First-principles data

GaBiTe2 (space group R-3m) | GGA-PBEsol | energy of formation -0.2 eV/atom
defect chalcopyrite CdGa2Te4 | r2SCAN+SOC | valence split off energy 0.84 eV | valence spin splitting 0.00 meV | valence spin splitting coefficient α 0.11 eV Å | conduction spin splitting 0.00 meV | conduction spin splitting coefficient α 0.15 eV Å
trigonal As2 O6 Sr1 (space group No. 162), interstitial As, in the growth limit that most favours this defect | r2SCAN with HSE06 band edges | formation energy with Fermi level at valence band top (charge +5) -7.40 eV | formation energy with Fermi level at valence band top (charge +4) -5.44 eV | formation energy with Fermi level at valence band top (charge +3) -4.19 eV | formation energy with Fermi level at valence band top (charge +2) -1.10 eV | formation energy with Fermi level at valence band top (charge +1) 1.21 eV | formation energy with Fermi level at valence band top (charge 0) 5.19 eV
Cu2O (space group I41/amd) | r²SCAN | energy of formation -0.4 eV/atom; vs experiment: Cu2O (α): formation enthalpy -166.69 kJ/mol (298 K)